Calculated properties

We ran DFT-r2SCAN on hexagonal AlLuO₃ (#185) and found that its cell volume is 335.4 Å³ and its number of atoms in the cell is 30. When LaCoC (P21/c) is calculated with r2SCAN+rVV10, the unit-cell volume is 184.6 Å³, the number of formula units Z is 4 and the volume per atom is 15.38 Å³.